At the DFT-r2SCAN level, monoclinic Mg3Ba2F10 (space group C2/m) shows a Frohlich constant for electrons of 4.61, an electron polaron binding energy E_p of 209 meV, a polaron mass for electrons of 1.7 m0 and an average LO phonon energy of 42 meV.